Within r2SCAN+D4+SOC, Cd5Cu (space group P4/mmm) is found to have a unit cell volume of 115.5 Å³, a number of atoms in the cell of 6 and a volume per atom of 19.26 Å³.
C15H10F3NO2 (space group P2_1) was studied in r2SCAN+rVV10, where its unit cell volume (Z = 2) equals 588.4 Å³ and its volume per atom equals 9.490 Å³.
Within rev-vdW-DF2, In4Ga2Te3Se3 (space group P3m1) is found to have a cell volume of 373.7 Å³, a number of atoms in the cell of 12 and a volume per atom of 31.14 Å³.
Within PET-OMAD-S (machine-learned potential), Pb3S2Se (space group Immm) is found to have a unit cell volume (12 atoms) of 319.5 Å³.
Within AM05, PtTiSi2 (space group Pmn2_1) is found to have a unit cell volume (8 atoms) of 120.5 Å³ and a volume per atom of 15.06 Å³.
RbLuHf2O6 (space group P-3m1) was studied in r2SCAN+rVV10, where its cell volume (10 atoms) equals 131.4 Å³ and its volume per atom equals 13.14 Å³.
Within DFT-PBE, SrLaDyMgS5 (space group Cmc21) is found to have a unit cell volume of 847.8 Å³ and a number of atoms in the cell of 36.
Within DFT-r2SCAN, Zr2TiNbAl2 (space group P-6m2) is found to have a cell volume V (Z = 1) of 111.7 Å³.
Mg2ZrSnO6 (space group R3) was studied in TPSS, where its unit cell volume (hexagonal axes, Z = 3) equals 345.2 Å³.
Ba2AgAuO4 (space group C2/m) was studied in CAM-B3LYP, where its unit cell volume (Z = 2) equals 289.5 Å³.
V2Ir3Sn (space group P4/mmm) was studied in vdW-DF2, where its unit cell volume (6 atoms) equals 100.9 Å³ and its volume per atom equals 16.81 Å³.
Within r2SCAN+D4, NbTe3 (space group Cmcm) is found to have a unit cell volume (Z = 4) of 432.8 Å³.
Within DFT-PBEsol, InLiO (space group P-42m) is found to have a unit-cell volume of 196.4 Å³ and a number of formula units Z of 4.
Within DFT-r2SCAN, RuBiPb (space group Fdd2) is found to have a cell volume V (Z = 16) of 1171 Å³.
WMoSe2Te2 (space group P3m1) was studied in PBE+D3(BJ), where its volume of the unit cell equals 131.7 Å³, its number of formula units Z equals 1 and its volume per atom equals 21.95 Å³.
cryolite-type K3DyF6 was studied in DFT-r2SCAN, where its unit cell volume equals 369.6 Å³, its number of atoms in the cell equals 20 and its volume per atom equals 18.48 Å³.